DFT results

Formula; Space group; Theory; Remark; Result
U3Si; C2/m; r2SCAN; the magnetic order is undecided; magnetic moment 0.00 μB/formula unit
YLiRb2Br6 elpasolite; -; r2SCAN; -; total magnetization 0.00 μB per formula unit
In2Nb2Ti3; C2/m; r2SCAN; -; net magnetic moment 0.55 μB/formula unit
ZrAsTe; Immm; r2SCAN; -; M_tot per f.u. 0.00 μ_B
FeAcO6Br; P312; PBEsol; another spin order may be lower; M_tot per f.u. 2.00 μ_B
FeZrVO6; C2/m; r2SCAN; -; total spin moment 0.00 μB/formula unit
Cr6SrBa2O15; C2; r2SCAN; another spin order may be lower; total spin moment 12.0 μB/formula unit
Rh3Th7; P6_3mc; BEEF-vdW; -; net magnetic moment 0.00 μB per formula unit